Calculated properties

Within r²SCAN, harmonic, Tl₃In₃Se₂S₄ (#12) is found to have a r2SCAN ratio of the top to the bottom of the first phonon gap (1 if gapless) of 1, a DFT-r2SCAN zero point energy of 23.3 meV atom⁻¹ and a r2SCAN vibrational entropy at 298 K of 527 J/(mol K).